{"compound": "orthorhombic Mg2Zn2STe3", "space_group": "Pmm2", "method": "r2SCAN", "unit cell volume [Å³]": 226.9, "number of formula units Z": 1}
{"compound": "tetragonal Ti3Pt4", "space_group": "I4/mmm", "method": "PBEsol", "cell volume [Å³]": 217.8, "number of formula units Z": 2}
{"compound": "rhombohedral Mn5CoNi", "space_group": "R3m", "method": "MEAM (force field)", "unit cell volume (hexagonal axes, 21 atoms) [Å³]": 252.6}
{"compound": "rhombohedral NiMnSe2", "space_group": "R3m", "method": "r2SCAN", "volume of the conventional unit cell (hexagonal axes) [Å³]": 216.6, "number of formula units Z": 3, "volume per atom [Å³]": 18.05}
{"compound": "rhombohedral Mg2AlNbO6", "space_group": "R3", "method": "SevenNet-0 (machine-learned potential)", "cell volume V (hexagonal axes, Z = 3) [Å³]": 313.3, "volume per atom [Å³]": 10.44}
{"compound": "orthorhombic TaMo", "space_group": "Cmmm", "method": "PET-OMat-S (machine-learned potential)", "cell volume V (4 atoms) [Å³]": 67.66}
{"compound": "CdHgTe2", "space_group": "P-4m2", "method": "PBEsol", "unit cell volume [Å³]": 137.7, "number of formula units Z": 1, "volume per atom [Å³]": 34.43}
{"compound": "tetragonal BaAg3In", "space_group": "I4mm", "method": "r²SCAN+SOC", "unit cell volume (10 atoms) [Å³]": 261.5, "volume per atom [Å³]": 26.15}
{"compound": "Y10ZnIn", "space_group": "I4/mmm", "method": "r²SCAN+rVV10", "unit cell volume [Å³]": 727.3, "number of formula units Z": 2}
{"compound": "monoclinic Pr2MgReO6", "space_group": "P21/c", "method": "r2SCAN", "cell volume (Z = 2) [Å³]": 249.6}
{"compound": "cubic MoCr4Al", "space_group": "F-43m", "method": "PBEsol", "cell volume [Å³]": 299.5, "number of atoms in the cell": 24}
{"compound": "InAlMo2O8", "space_group": "P-3m1", "method": "TPSS", "unit cell volume (12 atoms) [Å³]": 199.3}